crystal & symmetry & system & functional & remark & result \\
\hline
FePd$_6$Zn$_2$ & #136 & - & r2SCAN & - & E$_f$ -0.37 eV atom⁻¹ \\
CsLiLa2Se4 & Cmcm & - & r2SCAN+rVV10 & - & absolute value of the nuclear quadrupole coupling constant of lithium 0.061 MHz; highest-frequency Li NQR line 0.031 MHz; electric field gradient (EFG) V$_{zz}$ at lanthanum nuclei 2.69 ×10²¹ V/m²; (V$_{xx}$ − V$_{yy}$)/V$_{zz}$ at the La site 0.61; absolute value of the nuclear quadrupole coupling constant of lanthanum 13.4 MHz; highest-frequency La NQR line 2.76 MHz \\
SiGeS4 & P2221 & - & PBEsol+D3 & - & calculated band gap E$_g$ 2.72 eV \\
In$_2$AlN$_3$ & #36 & Mg incorporated on the Al sublattice (Mg$_\text{Al}$), host decomposition products as atomic reservoirs & r2SCAN with HSE06 band edges & further charges may be stable & formation energy with the Fermi level at midgap 1.51 eV \\
Mg4Ir2SnSi & P-6m2 & - & r2SCAN & - & electric field gradient (EFG) V$_{zz}$ at tin nuclei 34.2 ×10²¹ V/m²; (V$_{xx}$ − V$_{yy}$)/V$_{zz}$ at the Sn site 0.00; electric field gradient (EFG) V$_{zz}$ at silicon nuclei 5.72 ×10²¹ V/m²; (V$_{xx}$ − V$_{yy}$)/V$_{zz}$ at the Si site 0.00 \\
ordered Mg$_{0.5}$Zn$_{0.5}$Se & #115 & missing Zn atom (v$_\text{Zn}$) & HSE06 & - & zero-phonon transition energy for electron capture by the q = -1 defect 1.88 eV; Franck–Condon relaxation energy on electron trapping by the -1 charge state 0.46 eV; mean phonon energy of the q → q − 1 electron-capture transition with q = -1 27 meV; Huang–Rhys factor S (lower bound, electron capture, q = -1) 17.3; classical nonradiative multiphonon (NMP) barrier for electron capture in charge state -1 1.09 eV; vertical emission energy for radiative electron capture by the -1 state 1.42 eV \\
Zr$_2$FeZn & #123 & - & r2SCAN & - & mean atoms-in-molecules (AIM) charge on Zr 1.21 e; mean atoms-in-molecules (AIM) charge on Fe -1.31 e; mean atoms-in-molecules (AIM) charge on Zn -1.11 e \\
Ni$_5$LiP & #123 & ε_[110] = +3%, uniaxial & HSE06 & doubtful: the cells may be in different spin or electronic states, so their differences needn't come from the stated change & density of states within about 0.2 eV of the Fermi energy 0.309 states/eV per atom; spin polarisation in the vicinity of the Fermi level -19.89 %; maximum spin magnetic moment on a single atom 0.922 μB; elastic strain energy -3.426 meV atom⁻¹; uniaxial tensile stress (negative in compression) 5.290 GPa \\
CoAlO$_3$(0001) surface & #148 & ISPIN = 1 & r2SCAN & - & surface energy per unit area 2.45 J/m2 \\
Rb2CaMnF6 & Fm-3m & - & r2SCAN+U & - & electric field gradient (EFG) V$_{zz}$ at rubidium nuclei 0.00 ×10²¹ V/m²; electric field gradient (EFG) V$_{zz}$ at calcium nuclei 0.00 ×10²¹ V/m²; electric field gradient (EFG) V$_{zz}$ at manganese nuclei 0.00 ×10²¹ V/m²; electric field gradient (EFG) V$_{zz}$ at fluorine nuclei 3.28 ×10²¹ V/m²; (V$_{xx}$ − V$_{yy}$)/V$_{zz}$ at the F site 0.00 \\
AgBi$_2$CuSe$_4$ & #31 & - & r2SCAN+rVV10 & - & electric field gradient (EFG) V$_{zz}$ at copper nuclei 2.66 ×10²¹ V/m²; (V$_{xx}$ − V$_{yy}$)/V$_{zz}$ at the Cu site 0.35; absolute value of the nuclear quadrupole coupling constant of copper 14.2 MHz; highest-frequency Cu NQR line 7.23 MHz \\
Ag$_2$CuGeS$_4$ & #82 & - & r2SCAN & metallic, and in good metals electrons carry most of the heat & electronic thermal conductivity from the Wiedemann–Franz law at 300 K 7.1 W/m·K; ratio of bulk modulus to shear modulus 3.94; speed of sound (longitudinal) 4.41 km/s; transverse sound velocity 1.92 km/s; mean sound velocity v$_m$ 2.17 km/s; characteristic Debye temperature Θ 235 K; amorphous limit of the lattice thermal conductivity 0.61 W/m·K \\